Calculated properties

Task: estimate the r2SCAN+rVV10 result for a (0001)-oriented rhombohedral As2Te2Se surface in #166 (top layer Te, then As, from the bulk band edges).
Answer: surface ionization energy 4.83 eV

Q: What does r²SCAN give for a (010)-oriented triclinic Rb2Pb4O7 surface in #2?
A: The surface ionization energy is 4.68 eV.

Task: estimate the r2SCAN+U result for a (112)-oriented LTT La2NiO4 surface (top layer O, then a half-occupied layer of O, 2 Ni, 2 O and LaO, from the bulk band edges).
Answer: surface ionization energy 4.45 eV

Q: What does HSE give for a (001)-oriented tetragonal Ca3Mn2O6 surface in #139 (top layer O, then Ca, from the bulk band edges)?
A: The surface ionization energy is 5.38 eV.

Q: What does HSE give for a (0001)-oriented trigonal GaGeO3 surface in #162 (top layer Ge, then 3 O, from the bulk band edges)?
A: The surface ionization energy is 6.95 eV.

Q: What does r2SCAN+U give for a (11-20)-oriented rhombohedral Mn3CrO6 surface in #148 (top layer O, then Mn, from the bulk band edges)?
A: The surface ionization energy is 4.84 eV.

Task: estimate the r²SCAN result for the (110) surface of Tb3Si2S8I in C2/c (ending in I over Tb, from the bulk band edges) (remark: 4f levels left out).
Answer: surface ionization energy 6.62 eV

Task: estimate the HSE result for a (11-1)-oriented monoclinic Ag2HgSnTe3S surface in #8 (top layer Te, then Sn, from the bulk band edges).
Answer: surface ionization energy 5.40 eV

Q: What does r2SCAN+rVV10 give for a (10-14)-oriented rhombohedral MgZnTeSe surface in #160 (top layer Zn, then TeSe, from the bulk band edges)?
A: The surface ionization energy is 5.35 eV.

Task: estimate the HSE result for a (110)-oriented monoclinic CsHg5Cl11 surface in #12 (top layer Cl, then Hg (out of HgCl) and Cl, from the bulk band edges).
Answer: surface ionization energy 8.09 eV

Task: estimate the SCAN result for a (100)-oriented monoclinic K2HOBr surface in #11 (film thickness 6.3 Å).
Answer: surface ionization energy 4.71 eV

Task: estimate the HSE result for a (010)-oriented monoclinic Na3Mn2SbO6 surface in #12 (top layer NaMn, then 2 O, from the bulk band edges).
Answer: surface ionization energy 4.45 eV

Q: What does r2SCAN+rVV10 give for the (100) surface of Ba3Sb2O in Pbam (ending in Ba over Sb, from the bulk band edges)?
A: The surface ionization energy is 2.51 eV.

Task: estimate the GGA-PBEsol result for a (010)-oriented monoclinic YWN3 surface in #12 (film thickness 7.1 Å).
Answer: surface ionization energy 4.70 eV

Task: estimate the r²SCAN result for a (100)-oriented orthorhombic BaCuV2O7 surface in #62 (top layer O, then O and V, from the bulk band edges).
Answer: surface ionization energy 8.31 eV

Task: estimate the r2SCAN+U result for a (001)-oriented monoclinic Y2MgVO6 surface in #14 (top layer 0.5 O (out of 2 O), then Y2O2, 2 O, MgV, 2 O, Y2O2, 2 O and MgV, from the bulk band edges).
Answer: surface ionization energy 4.86 eV

Q: What does HSE give for the (110) surface of ZnBeS2 in Pna21 (ending in BeS over BeS, from the bulk band edges)?
A: The surface ionization energy is 7.00 eV.

Q: What does r2SCAN+U give for the (010) surface of Ca2VO4 in Pbam (ending in CaO over O, from the bulk band edges)?
A: The surface ionization energy is 3.34 eV.

Q: What does HSE give for the (0001) face of antarcticite (CaCl2·6H2O) (top layer 3 H, then 3 O, from the bulk band edges)?
A: The surface ionization energy is 8.25 eV.

Q: What does HSE give for a (100)-oriented orthorhombic Na3NiH5 surface in #63 (top layer NaH, then NaNiH3, from the bulk band edges)?
A: The surface ionization energy is 2.38 eV.

Q: What does r²SCAN give for the (110) surface of Ca2SnO4 in Pbam (ending in Ca over O, from the bulk band edges)?
A: The surface ionization energy is 4.74 eV.

Task: estimate the r²SCAN result for the (11-1) surface of alpha-SrSiO3 in C2/c (ending in half a plane of O over SiO, half a plane of O and Sr, from the bulk band edges).
Answer: surface ionization energy 7.13 eV

Task: estimate the r²SCAN result for a (110)-oriented titanite-type CaAlTaO5 surface (top layer O, then Ca, from the bulk band edges).
Answer: surface ionization energy 6.93 eV

Task: estimate the r2SCAN+D4 result for a (010)-oriented monoclinic Ca5MgS6 surface in #12 (film thickness 11.8 Å).
Answer: surface ionization energy 4.55 eV

Task: estimate the GGA-PBEsol result for Te substituting for Se (site 2 of 3) in a sheet of Mo2SSe3 (1 in 18) (remark: doubtful).
Answer: ionization potential 5.66 eV

Task: estimate the r²SCAN result for a (10-10)-oriented wurtzite boron monophosphide surface in #186.
Answer: surface ionization energy 5.05 eV

Q: What does HSE give for a (101)-oriented monoclinic YSbF8 surface in #11 (top layer 2 F, then 2 F and F, from the bulk band edges)?
A: The surface ionization energy is 11.09 eV.

Q: What does r2SCAN+rVV10 give for a (100)-oriented monoclinic BiP5 surface in #11?
A: The surface ionization energy is 4.37 eV.

Q: What does HSE give for a (10-10)-oriented trigonal Ga2Al4O9 surface in #165 (top layer O, then Al2O2, from the bulk band edges)?
A: The surface ionization energy is 8.81 eV.

Task: estimate the HSE result for a thin (001)-oriented layer of RbNaCdO2 (thickness t ≈ 7 Å (ordered-cell indices), Cs substitution at the outermost Rb sites).
Answer: ionization potential 4.19 eV

Task: estimate the r²SCAN result for a (10-10)-oriented hexagonal BaZn(CO3)F2 surface in #176 (top layer a half-occupied layer of Ba, then O, from the bulk band edges).
Answer: surface ionization energy 6.25 eV

Task: estimate the r²SCAN result for the (110) surface of Ag2Al2Se3S in C2 (ending in S over Al, from the bulk band edges).
Answer: surface ionization energy 6.15 eV